Calculated properties

compound & symmetry & system & method & result \\
\hline
titanium niobium sulfide (TiNb3S6) & #182 & - & r2SCAN & E_above_hull 0.0 meV atom⁻¹; E_coh 5.64 eV per atom; N(E_F) 0.04 per eV per atom; unrenormalized Sommerfeld coefficient γ_0 0.9 mJ/(mol K²); calculated density 4.73 g/cm^3 \\
ordered Ba0.5Ca0.5Ni2Si & #187 & - & r2SCAN & E_above_hull 19 meV atom⁻¹; E_coh 4.50 eV per atom; N(E_F) 0.65 per eV per atom; unrenormalized Sommerfeld coefficient γ_0 6.08 mJ/(mol K²); calculated density 5.34 g/cm^3 \\
ordered Zr0.5Ti0.5AuIn2 & #65 & - & PBEsol+DMFT & Sommerfeld constant 4.736 mJ/(mol K²) \\
double perovskite strontium yttrium ruthenate (Sr2YRuO6) & - & - & r2SCAN & C_V at 50 K 38 J/(mol K); C_V at 100 K 96 J/(mol K); C_V at 200 K 168 J/(mol K); C_V at 298 K 203 J/(mol K); C_V at 600 K 235 J/(mol K); C_V at 1000 K 244 J/(mol K) \\
Mg3Ga & Pm-3m & - & r2SCAN, harmonic & upper edge divided by lower edge of the lowest-frequency gap in the r2SCAN phonon spectrum (set to 1 without a gap) 1; zero-point energy (ZPE) calculated with r2SCAN 31.3 meV atom⁻¹; harmonic vibrational entropy at 298 K from r2SCAN 133.6 J/(mol K) \\
VBSe3 & #148 & - & r2SCAN+rVV10 & C_V at 50 K 28.0 J/(mol K); C_V at 100 K 65.5 J/(mol K); C_V at 200 K 95.5 J/(mol K); C_V at 298 K 108.0 J/(mol K); C_V at 600 K 119.5 J/(mol K); C_V at 1000 K 122.5 J/(mol K) \\
magnesium boron nitride (Mg3BN3) & #123 & at p = 10 GPa & LDA & entropy at 298.15 K 93.10 J/(mol K) \\
Mg-Ni-In compound MgNiIn2 & #63 & - & r2SCAN & E_above_hull 16 meV atom⁻¹; E_coh 2.97 eV per atom; N(E_F) 0.34 per eV per atom; unrenormalized Sommerfeld coefficient γ_0 3.20 mJ/(mol K²); calculated density 6.78 g/cm^3 \\